compound	space group	theory	remark	result
Zr6AlN4	Cmcm	r2SCAN	-	ratio of the second-greatest to the greatest of the three principal plasma energies 0.67; share of sunlight that a flat surface absorbs 43 %; transmittance of daylight through a film 200 nm thick 0.00 %; plasmonic quality −ε1/ε2 at 555 nm 0.04; reflectance at 555 nm 48 %; contrast of the reflectance between polarisations at 555 nm 5 points
Pb3HgHo2	Cmmm	r2SCAN	-	ratio of the second-greatest to the greatest of the three principal plasma energies 0.88; share of sunlight that a flat surface absorbs 34 %; transmittance of daylight through a film 10 nm thick 22 %; plasmonic quality −ε1/ε2 at 633 nm 0.48; reflectance at 633 nm 65 %; contrast of the reflectance between polarisations at 633 nm 9 points
TaMoN	P4/nmm	r2SCAN	-	ratio of the second-greatest to the greatest of the three principal plasma energies 1; share of sunlight that a flat surface absorbs 43 %; transmittance of daylight through a film 200 nm thick 0.00 %; plasmonic quality −ε1/ε2 at 555 nm 0.00; reflectance at 555 nm 55 %; contrast of the reflectance between polarisations at 555 nm 0 points
NiAs-type CrSb	P63/mmc	r2SCAN	-	ratio of the second-greatest to the greatest of the three principal plasma energies 0.93; share of sunlight that a flat surface absorbs 50 %; transmittance of daylight through a film 10 nm thick 22 %; plasmonic quality −ε1/ε2 at 633 nm 0.00; reflectance at 633 nm 48 %; contrast of the reflectance between polarisations at 633 nm 1 points
VNiSi	Pnma	r2SCAN	only rough, in a semimetal	ratio of the second-greatest to the greatest of the three principal plasma energies 0.78